Calculated properties

Au2Gd2In3IrY in Amm2, orthorhombic | r²SCAN | energy above the ground-state hull 0.0 meV/atom | cohesive energy (E_coh) 4.53 eV/atom | electronic DOS g(EF) 0.57 per eV per atom | bare linear specific-heat coefficient γb 12.06 mJ/(mol K²) | mass density 10.88 g cm⁻³ | formation energy with SOC -0.849 eV/atom
YNi2Ga5 in Immm | r²SCAN | energy above the ground-state hull 49 meV/atom | cohesive energy (E_coh) 3.96 eV/atom | electronic DOS g(EF) 0.28 per eV per atom | bare linear specific-heat coefficient γb 5.36 mJ/(mol K²) | mass density 7.22 g cm⁻³
CIn2PZr4 in P-3m1, trigonal | r²SCAN | energy above the ground-state hull 42 meV/atom | cohesive energy (E_coh) 5.70 eV/atom | electronic DOS g(EF) 0.43 per eV per atom | bare linear specific-heat coefficient γb 8.16 mJ/(mol K²) | mass density 6.66 g cm⁻³
Nb8TaTi2 in C2/m, monoclinic | r²SCAN | energy above the ground-state hull 29 meV/atom | cohesive energy (E_coh) 6.23 eV/atom | electronic DOS g(EF) 1.43 per eV per atom | bare linear specific-heat coefficient γb 37.1 mJ/(mol K²) | mass density 8.63 g cm⁻³ | formation energy with SOC 0.027 eV/atom
Bi2AsSe in R-3m | r2SCAN+rVV10 | energy above the ground-state hull 97 meV/atom | cohesive energy (E_coh) 2.82 eV/atom | electronic DOS g(EF) 0.48 per eV per atom | bare linear specific-heat coefficient γb 4.48 mJ/(mol K²) | mass density 8.75 g cm⁻³ | formation energy with SOC -0.087 eV/atom
Co5Al2GeB2 in P4/mbm | r²SCAN | energy above the ground-state hull 35 meV/atom | cohesive energy (E_coh) 5.02 eV/atom | electronic DOS g(EF) 0.30 per eV per atom | bare linear specific-heat coefficient γb 7.1 mJ/(mol K²) | mass density 7.32 g cm⁻³
Ag7Au2In2 in C2/m, monoclinic | r²SCAN | energy above the ground-state hull 97 meV/atom | cohesive energy (E_coh) 2.90 eV/atom | electronic DOS g(EF) 0.29 per eV per atom | bare linear specific-heat coefficient γb 7.5 mJ/(mol K²) | mass density 10.97 g cm⁻³ | formation energy with SOC -0.010 eV/atom
Sr3Ca4Au4 in Immm | r²SCAN | energy above the ground-state hull 34 meV/atom | cohesive energy (E_coh) 3.13 eV/atom | electronic DOS g(EF) 0.70 per eV per atom | bare linear specific-heat coefficient γb 18.1 mJ/(mol K²) | mass density 5.93 g cm⁻³ | formation energy with SOC -0.649 eV/atom
Cu2Rh7Y3 in R-3m, rhombohedral | r²SCAN | energy above the ground-state hull 6 meV/atom | cohesive energy (E_coh) 5.43 eV/atom | electronic DOS g(EF) 0.59 per eV per atom | bare linear specific-heat coefficient γb 16.7 mJ/(mol K²) | mass density 9.24 g cm⁻³
Bi4La2Mg in P-4m2, tetragonal | r2SCAN+rVV10 | energy above the ground-state hull 34 meV/atom | cohesive energy (E_coh) 3.73 eV/atom | electronic DOS g(EF) 0.31 per eV per atom | bare linear specific-heat coefficient γb 5.18 mJ/(mol K²) | mass density 8.29 g cm⁻³ | formation energy with SOC -0.801 eV/atom
AlGe2Sc2 in P4/mbm, tetragonal | r²SCAN | energy above the ground-state hull 12 meV/atom | cohesive energy (E_coh) 4.61 eV/atom | electronic DOS g(EF) 0.36 per eV per atom | bare linear specific-heat coefficient γb 4.30 mJ/(mol K²) | mass density 4.79 g cm⁻³
Ni2Rh in Cmcm, orthorhombic | r²SCAN | energy above the ground-state hull 8 meV/atom | cohesive energy (E_coh) 4.91 eV/atom | electronic DOS g(EF) 0.84 per eV per atom | bare linear specific-heat coefficient γb 5.91 mJ/(mol K²) | mass density 10.28 g cm⁻³